According to GGA-PBE, UCu5 (space group F-43m) has a total spin moment of 0.00 μB/formula unit.
At the r2SCAN meta-GGA level, Mn2Rb3CsSb4 (space group Amm2) (remark: another spin order may be lower) shows a net magnetic moment of 7.96 μB/formula unit.
According to r2SCAN meta-GGA, RuFe3Nb2 (space group R-3m) has a magnetic moment per formula unit of 0.00 μB.
At the HSE06 hybrid DFT level, CuBa2Se3 (space group P21/c) shows a magnetic moment per formula unit of 0.00 μB.
At the r2SCAN meta-GGA level, V3SnO8 (space group P2) shows a net moment per formula unit of 3.0 μB.
According to r2SCAN meta-GGA, MoTa2Si6 (space group C222) has a net moment m per formula unit of 0.00 μB.
At the r2SCAN meta-GGA level, ZnAgLa3 (space group Cmcm) shows a total spin moment per formula unit of 0.35 μB.
At the r2SCAN+D4 level, Ac2HPO2 (space group Cmcm) shows a net moment of 0.00 μB/formula unit.